Computed values

r2SCAN+rVV10 predicts that Na₄RaSb₂ in R-3m has an energy offset between the first and second valence bands of 0.00 eV.
r2SCAN+rVV10 gives C15H11N3O3 in Cc an energy offset between the first and second valence bands of 0.00 eV.
DFT (r2SCAN) predicts that Mg₂AsH in P2₁/m has an energy offset between the first and second valence bands of 0.03 eV.
r2SCAN+rVV10 gives α-Rb2Te in Pnma an energy offset between the first and second valence bands of 0.00 eV.
DFT (r2SCAN) gives InSbF₆ in C2/m an energy offset between the first and second valence bands of 2.84 eV.
r2SCAN+rVV10 gives KSmIn2I6 in R3 an energy offset between the first and second valence bands of 0.53 eV.
DFT (r2SCAN) predicts that RbScPb in P4/nmm has an energy offset between the first and second valence bands of 0.00 eV.
r2SCAN+rVV10 gives C₁₆H₂₃N₃O₆ in P1 an energy offset between the first and second valence bands of 0.65 eV.